First-principles data

- NbP₂ (C2/m): PET-OMAD-S (machine-learned potential) mean linear thermal expansion coefficient at 300 K 5.179 10⁻⁶/K, mean Grüneisen parameter at 300 K 0.969, heat capacity at constant pressure at 300 K 65.34 J/(mol K), entropy at 298.15 K 66.63 J/(mol K)
- TaW₇ (Im-3m): PBEsol mean linear thermal expansion coefficient at 300 K 4.402 10⁻⁶/K, mean Grüneisen parameter at 300 K 1.656, heat capacity at constant pressure at 300 K 192.64 J/(mol K), entropy at 298.15 K 260.16 J/(mol K)
- HfTiC2 (P4/mmm): PET-OMAD-S (machine-learned potential) mean linear thermal expansion coefficient at 300 K 6.785 10⁻⁶/K, mean Grüneisen parameter at 300 K 1.829, heat capacity at constant pressure at 300 K 75.24 J/(mol K), entropy at 298.15 K 69.56 J/(mol K)
- zinc-blende AlP (F-43m): PBEsol mean linear thermal expansion coefficient at 300 K 2.898 10⁻⁶/K, mean Grüneisen parameter at 300 K 0.452, heat capacity at constant pressure at 300 K 41.32 J/(mol K), entropy at 298.15 K 42.46 J/(mol K); vs expt.: linear thermal expansion coefficient 4.5 10⁻⁶/K (zinc blende), heat capacity 10 cal/(mol K) (298 K), standard entropy 47 J/(mol K) (zinc blende, 298 K)